First-principles data

When a random alloy of Cr2.25Ta0.75B4 (space group Immm) is calculated with r²SCAN, the ΔH_mix is 46.6 meV atom⁻¹, the alloy interaction parameter is 0.580 eV per shared site, the ρ is 7.96 g/cm^3 and the excess volume relative to Vegard's law is 1.5 %.

When a random alloy of Cu0.492Ag0.508 (space group Fm-3m, no. 225) is calculated with r²SCAN, the ΔH_mix is 115.2 meV atom⁻¹, the alloy interaction parameter is 0.461 eV per shared site, the ρ is 9.84 g/cm^3 and the excess volume relative to Vegard's law is 2.2 %.

When a random alloy of Hf0.952W0.048Se2 (space group P-3m1, no. 164) is calculated with r²SCAN+rVV10, the ΔH_mix is 11.8 meV atom⁻¹, the alloy interaction parameter is 0.784 eV per shared site, the net spin magnetization is 0.03 Bohr magnetons per atom, the ρ is 7.44 g/cm^3 and the excess volume relative to Vegard's law is 0.1 %.

When a random alloy of Ge0.933Cd0.067Te (space group R3m, no. 160) is calculated with r²SCAN+rVV10 (remark: The semilocal gap was 0.08 eV narrower at other k-points than at the end members' valleys, so the gap is too wide by about that), the ΔH_mix is 2.3 meV atom⁻¹, the alloy interaction parameter is 0.073 eV per shared site, the ρ is 6.19 g/cm^3 and the excess volume relative to Vegard's law is 0.1 %.

When a random alloy of Zr0.75Hf0.25Ge2 (space group Cmcm, no. 63) is calculated with r²SCAN, the ΔH_mix is -0.2 meV atom⁻¹, the alloy interaction parameter is -0.003 eV per shared site, the ρ is 7.88 g/cm^3 and the excess volume relative to Vegard's law is 0.0 %.

We ran r²SCAN on a random alloy of Hf2Si0.25Ni0.75 (space group I4/mcm, no. 140) and found that its ΔH_mix is 34.2 meV atom⁻¹, its alloy interaction parameter is 0.547 eV per shared site, its ρ is 12.55 g/cm^3 and its excess volume relative to Vegard's law is 0.4 %.

We ran r²SCAN on a random alloy of Sr0.25Ba0.75Gd2O4 (space group Pnma, no. 62) and found that its ΔH_mix is 3.2 meV atom⁻¹, its alloy interaction parameter is 0.118 eV per shared site, its net spin magnetization is 0.00 Bohr magnetons per atom, its ρ is 7.50 g/cm^3 and its excess volume relative to Vegard's law is 0.1 %.

When a random alloy of Ta0.238Nb0.762Te2 (space group C2/m, no. 12) is calculated with r²SCAN+rVV10, the ΔH_mix is -0.1 meV atom⁻¹, the alloy interaction parameter is -0.002 eV per shared site, the ρ is 7.66 g/cm^3 and the excess volume relative to Vegard's law is 0.0 %.